Calculations on amorphous Si0.7Er0.3O1.85 on GaN with DFT (r2SCAN) (remark: a learned potential made the glass) yield an insulator density of 4.06 g/cm³ and an insulator's optical permittivity of 2.57.
Calculations on the a-Ga0.6Ta0.4O1.9/4H-SiC insulator-semiconductor interface with DFT (r2SCAN) (remark: a learned potential made the glass) yield an insulator density of 5.780 g/cm³ and an insulator's optical permittivity of 3.450.